Simulation summary

formula; space group; case; method; electronic heat capacity coefficient γ [mJ/(mol K²)]
Co4PdAl5; P4/mmm; -; PBEsol+DMFT; 9.17
rhombohedral ZrTi4VN6; R3, no. 146; -; PBEsol+DMFT; 13.61
cubic MnSi4; Im-3m, no. 229; -; PBEsol+DMFT; 18.520
rhombohedral Hf2VS3Se3; R3, no. 146; -; PBEsol+DMFT; 53.937
MgNb5O12; C2; -; PBEsol+DMFT; 30.02
tetragonal Ba2IrRhSb2F2; P-4m2, no. 115; -; PBEsol+DMFT; 11.200
L12 Fe3Ge; -; +2% strain along [001], no Poisson relaxation; PBEsol+DMFT; 105.24
YPd2Al; P63/mmc; +3.38% shear strain between [11-20] and [1-100]; PBEsol+DMFT; 4.948
monoclinic HfTi2CrC4 (010); C2/m, no. 12; thickness t = 4.6 Å; PBEsol+DMFT; 13.288
orthorhombic La2CoRhSi6; Amm2, no. 38; -; PBEsol+DMFT; 8.17
orthorhombic Fe2CoSn3; Cmmm, no. 65; -; PBEsol+DMFT; 107.76
tetragonal Ir5Pd; P4/mmm, no. 123; -; PBEsol+DMFT; 14.472